Computed values

Compound, Symmetry, Theory, Result
HfTiP2, P-3m1, r2SCAN meta-GGA, dNN(Ti–P) 2.45 Å; dNN(Hf–P) 2.55 Å
AgH4Te, C2/m, r²SCAN+rVV10, distance between nearest hydrogen atoms 0.75 Å; dNN(Ag–H) 2.49 Å; distance between nearest tellurium atoms 2.77 Å
CsHgGa2I8, P-3, r²SCAN+rVV10, dNN(Ga–I) 2.55 Å; dNN(Hg–I) 3.22 Å; dNN(Cs–I) 4.24 Å
Sr6TeSe3S2, C2/m, r²SCAN+rVV10, dNN(Sr–S) 3.03 Å; dNN(Sr–Se) 3.05 Å; dNN(Sr–Te) 3.20 Å
Sr4Pt3Ag, Pmm2, r2SCAN meta-GGA, dNN(Pt–Ag) 2.78 Å; distance between nearest platinum atoms 2.84 Å; dNN(Sr–Pt) 3.10 Å
Y2InAl, P4/mmm, r2SCAN meta-GGA, dNN(Y–Al) 3.15 Å; dNN(Y–In) 3.23 Å
Ba2IrO4, I41/acd, r2SCAN meta-GGA, dNN(Ir–O) 2.01 Å; dNN(Ba–O) 2.67 Å
Cs3Re2NCl10, I4/mmm, r²SCAN+rVV10, dNN(Re–N) 1.80 Å; dNN(Re–Cl) 2.36 Å; dNN(Cs–Cl) 3.45 Å
Fe2Pd8Au, Immm, r2SCAN meta-GGA, dNN(Fe–Pd) 2.56 Å; distance between nearest palladium atoms 2.67 Å; dNN(Pd–Au) 2.73 Å
Mg3Ni2Ge3, Cmcm, r2SCAN meta-GGA, dNN(Ni–Ge) 2.33 Å; dNN(Mg–Ge) 2.79 Å; dNN(Mg–Ni) 2.79 Å
wurtzite-derived Mg2PN3, -, r2SCAN meta-GGA, dNN(P–N) 1.62 Å; dNN(Mg–N) 2.07 Å
Cd6NiO8, Fm-3m, r²SCAN+U, dNN(Ni–O) 1.91 Å; dNN(Cd–O) 2.31 Å